- CaMg6NiO8 (P4/mmm): r²SCAN+U unit cell volume (16 atoms) 159.2 Å³, volume per atom 9.950 Å³
- monoclinic FeNb2TaZr2 (#12): DFT-r2SCAN cell volume V 222.9 Å³, number of atoms in the cell 12
- CrVO4-type VPO4: r²SCAN+U unit cell volume (24 atoms) 258.2 Å³, volume per atom 10.76 Å³
- rhombohedral In2TeSe (#160): PET-OMat-S+D3(BJ) (machine-learned potential) cell volume (hexagonal axes) 385.2 Å³, number of atoms in the cell 12
- rhombohedral La3CsP2Se2 (#166): DFT-HSE06 unit cell volume (hexagonal axes) 760.1 Å³, number of formula units Z 3, volume per atom 31.67 Å³
- orthorhombic Zn2MnTe3 (#44): DFT-PBE (remark: not the ground state) volume of the unit cell 363.0 Å³, number of atoms in the cell 12
- tetragonal AgCdBaGe2 (#119): DFT-r2SCAN volume of the conventional unit cell (10 atoms) 239.5 Å³
- cubic TlZnAgPd (#216): r²SCAN+SOC volume of the conventional unit cell 277.3 Å³, number of formula units Z 4
- CuI-V: DFT (LDA) unit cell volume 97.78 Å³, number of atoms in the cell 4, volume per atom 24.44 Å³
- orthorhombic Co2ZrEr (#38): DFT-PBEsol volume of the conventional unit cell (Z = 2) 134.9 Å³, volume per atom 16.86 Å³
- trigonal TiTaN (#157): DFT-PBEsol cell volume (Z = 3) 112.3 Å³
- HfNbSe4 (P-3m1): optB88-vdW unit cell volume 293.7 Å³, number of atoms in the cell 12